formula, symmetry, functional, inverse screening length μ [Å⁻¹]
ordered GaAs₀.₂₅P₀.₇₅, "P-43m, No. 215", a fit to the RPA's screening (on r²SCAN's bands), 1.23